Computed values

At the r2SCAN with HSE06 band edges level, a N substitutional on O in Y₂O₂(O₂) in C2/m (site 4i at 0.41 0 0.56, in equilibrium with the phases into which the crystal would decompose) shows a formation energy at the VBM for charge state +1 of 2.18 eV, a formation energy at the VBM for charge state 0 of 4.31 eV and a formation energy at the VBM for charge state -1 of 6.98 eV.
According to r2SCAN+rVV10, the (110) surface plane of CdPo in F-43m has a γ_surf of 0.31 J m⁻².
At the r2SCAN meta-GGA level, SiB₂O₅ in P2₁2₁2₁ shows a shear modulus of elasticity of 116 GPa and a Young's modulus E of 280 GPa.
According to r2SCAN meta-GGA, Cs₄Zn₃F₁₀ in Cmce has an average on-site IFC (Cs) of 39 N/m, an average on-site IFC (Zn) of 178 N/m and an average on-site IFC (F) of 78 N/m.
According to r2SCAN+rVV10 with HSE06 band edges, a tungsten carbide (10-10) contact on Cu₂ZnSiTe₄(001) (remark: this method failed a lab check: a barrier's change between two metals on one substrate) has an n-SBH of 0.79 eV and a p-SBH of 0.09 eV.
At the HSE06 hybrid DFT level, Fr₂ZnFe(CN)₆ in Fm-3m shows a calculated Eg^dir of 6.03 eV, a calculated energy gap including spin-orbit interaction of 5.69 eV and a calculated Eg^dir (with SOC) of 6.00 eV.
According to r2SCAN with HSE06 band edges, a Ca-site vacancy in grossular garnet Ca₃Al₂Si₃O₁₂ (remark: further charges may be stable) has a photoluminescence linewidth at room temperature for recombination of a conduction-band electron with the defect in charge state -1 of 0.79 eV.
At the r2SCAN+rVV10 level, CsSb₂S₄ in P-1 (at 300 K) shows a lattice thermal conductivity κL of an individual 100 nm crystallite along the a axis of 0.59 W/(m·K), a b-axis lattice thermal conductivity of a single 100 nm grain of 1.1 W/(m·K) and an intragrain lattice thermal conductivity along c for a grain size of 100 nm of 0.68 W/(m·K).
At the r2SCAN meta-GGA level, Na3Y2MnS6 in C2/m shows a saturation magnetisation μ_0M_s of 0.18 T.
At the r2SCAN meta-GGA level, Ag2Au2Zn in C2/c shows a density of states at the Fermi level with spin-orbit coupling of 0.27 per eV per atom.
At the r2SCAN meta-GGA level, NiIrPt2 in R3m shows a magnitude of ms(Ni) with SOC of 0.84 μB and a magnitude of ms(Pt) with SOC of 0.16 μB.
According to r2SCAN meta-GGA, Ni8GeAs2 in C2/m has a shear modulus of elasticity of 42.2 GPa, a Young's modulus E of 118 GPa, a Poisson ratio of 0.39, a D_calc of 9.02 g/cm^3, a bulk modulus −V(∂P/∂V) of 183 GPa and a universal anisotropy of 3.8.
According to WC, Y2LuScS6 in C2/m has an average electron effective mass of 0.58 m_0.
At the r2SCAN meta-GGA level, Sc₄Ta₂Sn₃C₃ in C2/c shows a formation energy of -0.75 eV per atom.
At the r2SCAN+D3(BJ) level, YSbOS2 in P4/nmm shows a formation energy of -1.96 eV per atom.
According to r2SCAN meta-GGA, Sc₃Co₂ in C2/m has a 3d orbital population per Sc atom (occupied states) of 1.9, an occupied Sc 3d band center relative to the Fermi level of -1.61 eV, a 3d orbital population per Co atom (occupied states) of 8.0 and an occupied Co 3d band center relative to the Fermi level of -1.80 eV.
According to r2SCAN+rVV10, La₂CdO₂Se₂ in P4₂/nmc has a net magnetic moment μ of 0.00 μ_B/atom.
According to r2SCAN+rVV10 with HSE06 band edges, H at an interstitial site in MgHg₂S₃ in Cmc2₁ (in the growth that favours it most) has a defect formation energy with EF halfway between the VBM and CBM of 0.75 eV.
According to r2SCAN+rVV10, Ga₀.₁₇Ge₀.₄₅Te₀.₁₂Se₀.₂₆ glass (remark: a learned potential made the glass) has a constant-volume specific heat (harmonic approximation, 100 K) of 0.212 kJ/(kg K), a constant-volume specific heat (harmonic approximation, 150 K) of 0.256 kJ/(kg K), a constant-volume specific heat (harmonic approximation, 200 K) of 0.277 kJ/(kg K), a constant-volume specific heat (harmonic approximation, 250 K) of 0.288 kJ/(kg K), a constant-volume specific heat (harmonic approximation, 300 K) of 0.295 kJ/(kg K) and a constant-volume specific heat (harmonic approximation, 400 K) of 0.301 kJ/(kg K).
According to r2SCAN meta-GGA, DyNiGa in Pnma has a shear modulus of elasticity of 27.5 GPa, a Young's modulus E of 75.5 GPa, a Poisson ratio of 0.37, a D_calc of 9.16 g/cm^3, a bulk modulus −V(∂P/∂V) of 99.0 GPa and a universal anisotropy of 1.7.
At the r2SCAN meta-GGA level, CoGa2O4 in Fd-3m shows a site magnetic moment (max.) of 2.45 μB, a saturation magnetisation μ_0M_s of 0.00 T and a FM stabilisation energy against the most favourable competing order of -14 meV per magnetic atom.
According to r2SCAN+rVV10, Ba2Sr2As2O in I4/mmm (remark: without LO-TO splitting) has an ω_max(Γ) of 328 1/cm.
At the r2SCAN meta-GGA level, the (100) surface plane of Zr₃Os in I-42m shows a work function of 3.53 eV.
According to r2SCAN meta-GGA, a Co substitutional on Ni in Mo₂RuNi in P4/mmm (1 in 8) has a D(E) averaged from about 0.4 eV below to about 0.4 eV above EF of 0.658 states/eV per atom.
According to r2SCAN meta-GGA, KY(BH₄)₄ in Cmcm (remark: has imaginary modes) has a frequency of the most unstable phonon mode of -110 1/cm, an upper limit of the phonon spectrum of 2588 1/cm and an ωLO,max at Γ of 2588 1/cm.
According to r2SCAN+rVV10, LaAgSn₂Se₄ in P2/m has a ΔE(VB1–VB2) of 0.79 eV.
At the r2SCAN+rVV10 level, BaIn4Bi2 in P42/mnm shows a stiffness coefficient c11 of 44.6 GPa, a stiffness coefficient c12 of 32.5 GPa, a stiffness coefficient c13 of 33.2 GPa, a stiffness coefficient c33 of 53.5 GPa, a stiffness coefficient c44 of -0.4 GPa and a stiffness coefficient c66 of 14.9 GPa.
At the r2SCAN+rVV10 level, Pm-3m NbIr3(100) on C2/m Ni3Sn4(001) shows an ideal work of separation of 3.75 J m⁻², a shortest interatomic distance across the interface of 2.38 Å and a work function of NbIr₃ minus that of Ni₃Sn₄ of 0.59 eV.
According to r2SCAN meta-GGA, Nb₁₀CoRh in C2/m (+3% biaxial strain in the (100) plane, other dimensions held) has a lowest zone-centre optic mode frequency (negative when imaginary) of -62.29 1/cm.
According to r2SCAN+rVV10, IrSF in R3m (at 600 K) has a cubic anharmonicity of the forces at classical thermal amplitudes as a percentage of the harmonic term of 20, a Γ_4ph as a percentage of Γ_total for heat-carrying phonons of 12 and a percentage contribution of tunneling to thermal conductivity of 1.
At the r2SCAN+rVV10 level, C15H13NO5S in P-1 shows an EFG tensor eigenvalue Vzz for N of -2.52 ×10²¹ V/m², a quadrupole asymmetry parameter for nitrogen of 0.07, an absolute value of eQV_zz/h at the nitrogen nucleus of 1.24 MHz, a highest NQR transition frequency for N of 0.955 MHz, an EFG tensor eigenvalue Vzz for S of -18.2 ×10²¹ V/m² and a quadrupole asymmetry parameter for sulfur of 0.20.
According to DFT-LDA, Fe3As in Pm-3n has a net magnetic moment μ of 1.67 μ_B/atom.